r²SCAN run on InZnNb6 (Cmmm, #65) finished: absorption cross section per particle volume (C_abs/V) for a small sphere immersed in water, 400 to 700 nm = 11 μm²/μm³, absorption cross section per particle volume (C_abs/V) for a small sphere immersed in water, 700 to 1350 nm = 3.5 μm²/μm³
r2SCAN+rVV10 run on YLaTeS (R3m, #160) finished: lightness (L*) = 61, colour parameter a* = 22, CIELAB yellow-blue coordinate b* = 16, chroma C* = 27